Calculated properties

Q: What does r²SCAN give for TaCu2Zn in P4mm?
A: The N_5d(EF) of Ta in states/(eV·Ta atom) is 1.08, the N_3d(EF) of Cu in states/(eV·Cu atom) is 0.13 and the N_3d(EF) of Zn in states/(eV·Zn atom) is 0.019.